Computed values

With MACE-MPA-0 (machine-learned potential), we obtain for NiCuSrAs2 in I-4m2 a unit cell volume (10 atoms) of 185.2 Å³.

Calculations on InAu4 in I4/m with HSE yield a unit cell volume of 182.4 Å³ and a number of atoms in the cell of 10.

With r2SCAN+D3(BJ), we obtain for Sc4O3S3 in P2/m a unit cell volume (Z = 1) of 154.9 Å³.

With r2SCAN+SOC, we obtain for AuMoTi2 in P4/mmm a unit cell volume of 64.72 Å³ and a number of formula units Z of 1.

With LDA, we obtain for YSi2 in I4/mmm a unit cell volume (6 atoms) of 122.5 Å³.

With r²SCAN, we obtain for LuLaSi2Se6 in R3 a unit cell volume (hexagonal axes, 30 atoms) of 870.6 Å³.

With r2SCAN+rVV10, we obtain for CuNi2Ta in I-4m2 a unit cell volume of 98.10 Å³ and a number of atoms in the cell of 8.

Calculations on AgNa2LiO2 in C2/c with GGA-PBE yield a unit cell volume (Z = 4) of 367.0 Å³.

Calculations on bismuth tungstate in P2/c with r²SCAN yield a unit cell volume (36 atoms) of 506.9 Å³.

Calculations on BiLa2As in R-3m with r²SCAN yield a unit cell volume (hexagonal axes, Z = 3) of 398.0 Å³.

Calculations on NiCo3 in Pm-3m with MEAM (force field) yield a unit cell volume (4 atoms) of 43.99 Å³ and a volume per atom of 11.00 Å³.

With GGA-PBEsol, we obtain for ordered Ga0.5Al0.5As in P2/m a unit cell volume (8 atoms) of 187.2 Å³.

Calculations on Pd13Y3B2 in P6/mmm with r²SCAN yield a unit cell volume of 297.5 Å³ and a number of atoms in the cell of 18.

Calculations on Pb4Si3C in P3m1 with MS2 yield a unit cell volume (8 atoms) of 217.0 Å³.

Calculations on UCeNa2Cl8 in P2/m with r2SCAN+U yield a unit cell volume of 357.8 Å³ and a number of formula units Z of 1.

Calculations on Si7Ge3Sn4 in R3m with GGA-PBEsol yield a unit cell volume (hexagonal axes, 42 atoms) of 1020 Å³.